Computed values

Compound & Space group & Method & Remark & Result \\
\hline
glassy Mo$_{57}$N$_{24}$Zn$_{19}$ & - & DFT-r2SCAN & a learned potential made the glass & N(E$_F$) 0.51 per eV per atom; noninteracting Sommerfeld coefficient 1.4 ×10⁻⁴ k_B/K per atom \\
Ti2O(PO4)2 & P-1 & DFT-r2SCAN & - & vib. entropy (50 K) 16 J/(mol K); vib. entropy (100 K) 51 J/(mol K); vib. entropy (200 K) 134 J/(mol K); vib. entropy (298 K) 207 J/(mol K); vib. entropy (600 K) 380 J/(mol K); vib. entropy (1000 K) 530 J/(mol K) \\
tetragonal samarium nickel antimonide SmNi2Sb2 & P4/nmm & PBEsol+DMFT & not the ground state & Sommerfeld constant 6.315 mJ/(mol K²) \\
Ba$_2$CuHgO$_4$ & P4/mmm & DFT-r2SCAN & - & molar heat capacity at constant volume at 50 K 55.2 J/(mol K); molar heat capacity at constant volume at 100 K 105.6 J/(mol K); molar heat capacity at constant volume at 200 K 153.6 J/(mol K); molar heat capacity at constant volume at 298 K 173.6 J/(mol K); molar heat capacity at constant volume at 600 K 192.0 J/(mol K); molar heat capacity at constant volume at 1000 K 196.8 J/(mol K) \\
NaMn$_3$Br$_8$ & C2/m & r²SCAN+U+rVV10 & - & energy above the convex hull 41 meV per atom; N(E$_F$) 0.48 per eV per atom; unrenormalised electronic heat capacity coefficient 13.7 mJ/(mol K²); calculated density 4.24 g cm⁻³ \\
glassy As$_{30}$Ge$_{18}$Te$_{52}$ & - & r²SCAN+rVV10 & a learned potential made the glass & vibrational entropy (300 K) 5.41 k_B per atom; zero-point energy (ZPE) 22.3 meV per atom \\
TaMo3 & Immm & DFT-r2SCAN & - & energy above the convex hull 10 meV per atom; E$_{coh}$ 6.34 eV/atom; N(E$_F$) 0.43 per eV per atom; unrenormalised electronic heat capacity coefficient 4.00 mJ/(mol K²); calculated density 12.05 g cm⁻³; ΔH$_f$ (incl. SOC) -0.134 eV/atom \\
half-Heusler HfCoSb & F$\bar{4}$3m & DFT-r2SCAN & - & vib. entropy (50 K) 7.2 J/(mol K); vib. entropy (100 K) 29.1 J/(mol K); vib. entropy (200 K) 68.4 J/(mol K); vib. entropy (298 K) 95.7 J/(mol K); vib. entropy (600 K) 146.1 J/(mol K); vib. entropy (1000 K) 183.9 J/(mol K) \\